trigonal Cd5HgTe6 [#157] by DFT-HSE06 => cell volume V 424.5 Å³, number of formula units Z 1
trigonal CsYMnCl6 [#149] by DFT-PBEsol => cell volume V 296.4 Å³, number of atoms in the cell 9, volume per atom 32.93 Å³
D03 TaW3 by MACE-MPA-0 (machine-learned potential) => cell volume V 264.4 Å³, number of formula units Z 4
orthorhombic K2AuBr2Cl2 [#65] by DFT-HSE06 => cell volume V 459.8 Å³, number of atoms in the cell 14